DFT results

Calculations on Sr₃LaFe₄O₁₂ [Im3̄m, #229] with r2SCAN+U yield an unscreened Drude plasma energy of 3.19 eV, a lowest volume plasmon energy E_p of 1.51 eV, a transparency window width above the plasmon energy of 0.00 eV, an opaque-surface solar absorptance α_sol of 68 %, a light transmittance τ_v of a 10 nm layer of 71 % and an avg. Im ε_inter for λ from 800 to 2500 nm of 4.4. Calculations on YHf₂Cu₄Si₄ [Immm, #71] with DFT (r2SCAN) yield an unscreened Drude plasma energy of 3.28 eV, a minimum unscreened ħω_p over polarizations of 2.71 eV, a lowest volume plasmon energy E_p of 17.11 eV, an opaque-surface solar absorptance α_sol of 49 %, a light transmittance τ_v of a 10 nm layer of 21 % and a width of the energy range where the principal components of Re ε differ in sign of 0.00 eV. With DFT (r2SCAN), we obtain for Sr₂CaPdPt₆B₂ [R3̄m, #166] an unscreened Drude plasma energy of 2.86 eV, a minimum unscreened ħω_p over polarizations of 2.41 eV, a lowest volume plasmon energy E_p of 21.18 eV, a quasi-static Q_LSPR (−ε_1/ε_2) at 633 nm of 0.46, an opaque-surface solar absorptance α_sol of 41 % and a light transmittance τ_v of a 10 nm layer of 33 %. With DFT (r2SCAN), we obtain for Mg2Ta2Ir3 [R-3m] an unscreened Drude plasma energy of 3.66 eV, a minimum unscreened ħω_p over polarizations of 3.15 eV, a lowest volume plasmon energy E_p of 16.71 eV, an opaque-surface solar absorptance α_sol of 53 %, a light transmittance τ_v of a 10 nm layer of 24 % and a width of the energy range where the principal components of Re ε differ in sign of 0.00 eV. Calculations on YMgAu₄ [C2/m, #12] with DFT (r2SCAN) yield an unscreened Drude plasma energy of 5.69 eV, a minimum unscreened ħω_p over polarizations of 5.35 eV, a lowest volume plasmon energy E_p of 10.64 eV, a quasi-static Q_LSPR (−ε_1/ε_2) at 633 nm of 0.32, an opaque-surface solar absorptance α_sol of 38 % and a light transmittance τ_v of a 10 nm layer of 29 %. Calculations on Sc₄Pt₂Cu [R3̄m, #166] with DFT (r2SCAN) yield an unscreened Drude plasma energy of 3.34 eV, a minimum unscreened ħω_p over polarizations of 3.23 eV, a lowest volume plasmon energy E_p of 12.12 eV, a quasi-static Q_LSPR (−ε_1/ε_2) at 633 nm of 0.41, an opaque-surface solar absorptance α_sol of 47 % and a light transmittance τ_v of a 10 nm layer of 49 %. Calculations on Sc6CuP2 [P-62m] with DFT (r2SCAN) yield an unscreened Drude plasma energy of 2.32 eV, a minimum unscreened ħω_p over polarizations of 1.72 eV, a lowest volume plasmon energy E_p of 15.67 eV, a quasi-static Q_LSPR (−ε_1/ε_2) at 633 nm of 0.07, an opaque-surface solar absorptance α_sol of 52 % and a light transmittance τ_v of a 10 nm layer of 39 %. Calculations on Y₆Mg₂₃Ru [Fm3̄m, #225] with DFT (r2SCAN) yield an unscreened Drude plasma energy of 2.32 eV, a lowest volume plasmon energy E_p of 11.29 eV, a quasi-static Q_LSPR (−ε_1/ε_2) at 633 nm of 0.72, an opaque-surface solar absorptance α_sol of 27 %, a light transmittance τ_v of a 10 nm layer of 23 % and an avg. Im ε_inter for λ from 800 to 2500 nm of 62. With DFT (r2SCAN), we obtain for NbV5Ir2 [P-4m2] an unscreened Drude plasma energy of 3.94 eV, a lowest volume plasmon energy E_p of 10.56 eV, a quasi-static Q_LSPR (−ε_1/ε_2) at 633 nm of 0.12, an opaque-surface solar absorptance α_sol of 34 %, a light transmittance τ_v of a 10 nm layer of 11 % and a width of the energy range where the principal components of Re ε differ in sign of 0.00 eV. Calculations on HfNb₂Re₃ [P4/mmm, #123] with DFT (r2SCAN) yield an unscreened Drude plasma energy of 5.84 eV, a minimum unscreened ħω_p over polarizations of 5.57 eV, a lowest volume plasmon energy E_p of 14.93 eV, an opaque-surface solar absorptance α_sol of 41 %, a light transmittance τ_v of a 10 nm layer of 16 % and a width of the energy range where the principal components of Re ε differ in sign of 0.00 eV. Calculations on D024 ThPd₃ with DFT (r2SCAN) yield an unscreened Drude plasma energy of 3.11 eV, a lowest volume plasmon energy E_p of 10.95 eV, an opaque-surface solar absorptance α_sol of 54 %, a light transmittance τ_v of a 10 nm layer of 22 %, a width of the energy range where the principal components of Re ε differ in sign of 0.00 eV and an avg. Im ε_inter for λ from 800 to 2500 nm of 12. With DFT (r2SCAN), we obtain for La₂Pd₄InSi₃ [P4̄m2, #115] an unscreened Drude plasma energy of 4.34 eV, a minimum unscreened ħω_p over polarizations of 3.21 eV, a lowest volume plasmon energy E_p of 13.50 eV, a quasi-static Q_LSPR (−ε_1/ε_2) at 633 nm of 0.20, an opaque-surface solar absorptance α_sol of 40 % and a light transmittance τ_v of a 10 nm layer of 35 %. With DFT (r2SCAN), we obtain for ScNi₂Rh [P4/mmm, #123] an unscreened Drude plasma energy of 4.67 eV, a lowest volume plasmon energy E_p of 11.44 eV, an opaque-surface solar absorptance α_sol of 41 %, a light transmittance τ_v of a 10 nm layer of 17 %, a width of the energy range where the principal components of Re ε differ in sign of 0.00 eV and an avg. Im ε_inter for λ from 800 to 2500 nm of 33. With DFT (r2SCAN), we obtain for ordered Hf₀.₅Zr₀.₅Ir [Cmcm, #63] an unscreened Drude plasma energy of 4.18 eV, a minimum unscreened ħω_p over polarizations of 2.19 eV, a lowest volume plasmon energy E_p of 13.90 eV, an opaque-surface solar absorptance α_sol of 44 %, a light transmittance τ_v of a 10 nm layer of 22 % and a width of the energy range where the principal components of Re ε differ in sign of 0.00 eV. Calculations on SrPd₃Ag₂ [P6/mmm, #191] with DFT (r2SCAN) yield an unscreened Drude plasma energy of 4.36 eV, a minimum unscreened ħω_p over polarizations of 4.11 eV, a lowest volume plasmon energy E_p of 5.29 eV, a quasi-static Q_LSPR (−ε_1/ε_2) at 633 nm of 0.31, an opaque-surface solar absorptance α_sol of 42 % and a light transmittance τ_v of a 10 nm layer of 28 %. Calculations on Y₂Ni₄IrAs₃ [P4̄m2, #115] with DFT (r2SCAN) yield an unscreened Drude plasma energy of 3.36 eV, a minimum unscreened ħω_p over polarizations of 1.40 eV, a lowest volume plasmon energy E_p of 17.15 eV, a quasi-static Q_LSPR (−ε_1/ε_2) at 633 nm of 0.02, an opaque-surface solar absorptance α_sol of 43 % and a light transmittance τ_v of a 10 nm layer of 29 %. Calculations on VNi [Pmma, #51] with DFT (r2SCAN) yield an unscreened Drude plasma energy of 3.68 eV, a minimum unscreened ħω_p over polarizations of 3.46 eV, a lowest volume plasmon energy E_p of 11.70 eV, an opaque-surface solar absorptance α_sol of 38 %, a light transmittance τ_v of a 10 nm layer of 13 % and a width of the energy range where the principal components of Re ε differ in sign of 0.00 eV. Calculations on Nb2Pt9Al [P4/mmm] with DFT (r2SCAN) yield an unscreened Drude plasma energy of 2.51 eV, a minimum unscreened ħω_p over polarizations of 1.94 eV, an opaque-surface solar absorptance α_sol of 41 %, a light transmittance τ_v of a 10 nm layer of 12 %, a width of the energy range where the principal components of Re ε differ in sign of 0.00 eV and an avg. Im ε_inter for λ from 800 to 2500 nm of 35. With DFT (r2SCAN), we obtain for La₃Pt₄Ga₂ [C2/m, #12] an unscreened Drude plasma energy of 3.48 eV, a minimum unscreened ħω_p over polarizations of 2.74 eV, a lowest volume plasmon energy E_p of 13.00 eV, a quasi-static Q_LSPR (−ε_1/ε_2) at 633 nm of 0.18, an opaque-surface solar absorptance α_sol of 43 % and a light transmittance τ_v of a 10 nm layer of 36 %. Calculations on BaAlSi [Pnma, #62] with DFT (r2SCAN) yield an unscreened Drude plasma energy of 2.45 eV, a minimum unscreened ħω_p over polarizations of 1.70 eV, a lowest volume plasmon energy E_p of 11.22 eV, an opaque-surface solar absorptance α_sol of 55 %, a light transmittance τ_v of a 10 nm layer of 38 % and a width of the energy range where the principal components of Re ε differ in sign of 0.00 eV. Calculations on ScPdAu [Cmcm, #63] with DFT (r2SCAN) yield an unscreened Drude plasma energy of 5.19 eV, a minimum unscreened ħω_p over polarizations of 4.84 eV, a lowest volume plasmon energy E_p of 11.32 eV, a quasi-static Q_LSPR (−ε_1/ε_2) at 633 nm of 0.20, an opaque-surface solar absorptance α_sol of 39 % and a light transmittance τ_v of a 10 nm layer of 40 %. With DFT (r2SCAN), we obtain for RhPdBi [P4/nmm, #129] an unscreened Drude plasma energy of 3.14 eV, a minimum unscreened ħω_p over polarizations of 2.24 eV, a lowest volume plasmon energy E_p of 13.48 eV, a quasi-static Q_LSPR (−ε_1/ε_2) at 633 nm of 0.32, an opaque-surface solar absorptance α_sol of 39 % and a light transmittance τ_v of a 10 nm layer of 22 %. With DFT (r2SCAN), we obtain for Ca₂ScPt₄Ge₃ [P4̄m2, #115] an unscreened Drude plasma energy of 3.20 eV, a minimum unscreened ħω_p over polarizations of 3.02 eV, a lowest volume plasmon energy E_p of 14.39 eV, an opaque-surface solar absorptance α_sol of 46 %, a light transmittance τ_v of a 10 nm layer of 37 % and a width of the energy range where the principal components of Re ε differ in sign of 0.00 eV. With DFT (r2SCAN), we obtain for Ca₂MgAuN [P4/mmm, #123] an unscreened Drude plasma energy of 4.01 eV, a minimum unscreened ħω_p over polarizations of 3.44 eV, a lowest volume plasmon energy E_p of 1.88 eV, a transparency window width above the plasmon energy of 0.00 eV, an opaque-surface solar absorptance α_sol of 47 % and a light transmittance τ_v of a 10 nm layer of 71 %.